Simulation summary

r2SCAN+SOC predicts that electrons as charge carriers in Li2Se3Sn (space group No. 9) has a thermoelectric power at 900 K and a carrier density of 1e+18 cm⁻³ of -592 uV/K, a thermoelectric power at 900 K and a carrier density of 1e+19 cm⁻³ of -397 uV/K, a thermoelectric power at 900 K and a carrier density of 1e+20 cm⁻³ of -225 uV/K and a thermoelectric power at 900 K and a carrier density of 1e+21 cm⁻³ of -101 uV/K.